At the GAM level, LaNiON (No. 47) (remark: doubtful: it includes the strain energy of another functional's geometry) shows an energy relative to the composition-weighted average of LaNiO₂ and LaNiN₂ in their P4/mmm forms of -20.90 meV per atom.